chalcopyrite InGaP2, indium vacancy (VIn); r2SCAN with HSE06 band edges; (+3/+1) charge transition level above the VBM: 0.37 eV; (+3/+1) charge transition level below the CBM: 1.59 eV; (-2/-3) charge transition level above the VBM: 1.22 eV; (-2/-3) charge transition level below the CBM: 0.75 eV
Rh2CoAl4 (space group P4/mmm, #123); r2SCAN+rVV10; DOS near EF (about ±0.4 eV): 0.430 states/eV per atom
LiCo2Si (space group Fm-3m, #225), same cell size and shape as LiRh2Si; DFT-PBEsol; lowest zone-center optical phonon frequency (negative if imaginary): 177.4 cm⁻¹
GdRuB2 (space group Pnma); DFT-r2SCAN; maximum ρλ over the transport axes: 31.0 ×10⁻¹⁶ Ω m²; spin polarization of the current: -3 %
MgSiS3 (space group P21/m, #11); r2SCAN+rVV10; hull distance: 106 meV per atom; cohesive energy (E_coh): 4.23 eV per atom; volumetric mass density: 2.30 g cm⁻³
Ba3IrO7 (space group P4/mbm, #127); DFT-r2SCAN; maximum ρλ over the transport axes: 87.5 ×10⁻¹⁶ Ω m²; spin polarization of the current: 100 %
H2HgNCl (space group Pmma, #51), -0.5% axial strain in the [010] direction; HSE06+D3; lowest zone-center optical phonon frequency (negative if imaginary): 39.29 cm⁻¹
MgMnTe2 (space group I-42d, #122); DFT-HSE06; calculated band-gap energy: 3.28 eV
Ca2CuN2 (space group C2/m, #12); DFT-r2SCAN; volumetric mass density: 3.652 g cm⁻³; mean nearest-neighbour (NN) spacing: 2.053 Å; a: 10.82 Å; length of lattice vector b: 4.923 Å; c lattice constant: 6.887 Å; cell angle beta (conventional cell): 121.6 deg
Fe7InN2 (space group Fm-3m, #225); DFT-r2SCAN; bulk modulus −V(∂P/∂V): 189 GPa
RbBaPO4 (space group Pnma); r2SCAN shifted to the HSE06 gap; n∞: 1.67; optical permittivity ε_opt: 2.79; optical constant n at 589 nm: 1.69; optical birefringence (λ → ∞): 0.006; double refraction for 589 nm light: 0.006; Vd: 69
Sr2PdPtAu2Al4 (space group Amm2, #38); HSE03+SOC; DOS near EF (about ±0.2 eV): 0.438 states/eV per atom
IrPt3 (space group Pmmm, #47); DFT-r2SCAN; total EPC strength λ: 0.638; conduction-electron mean free path at 300 K: 3.562 nm
Fe2CuAl3 (space group P4/mmm, #123), +0.75% axial strain in the [110] direction; DFT-r2SCAN (remark: doubtful: the cells may be in different spin or electronic states, so their differences needn't come from the stated change); lowest zone-center optical phonon frequency (negative if imaginary): 119.2 cm⁻¹
TlCd2F5 (space group Cmcm); r2SCAN + SOC; SOC-induced valence-band spin splitting: 0.00 meV; valence-band spin-splitting constant: 0.00 eV Å; magnitude of the conduction-band spin splitting: 0.00 meV; linear spin-splitting coefficient of the conduction band: 0.00 eV Å
Nb6FeRh (space group I4/mmm); DFT-r2SCAN; electric field gradient Vzz at Fe: -4.05 ×10²¹ V/m²; η of the EFG at Fe: 0.00; electric field gradient Vzz at Rh: -3.46 ×10²¹ V/m²; η of the EFG at Rh: 0.00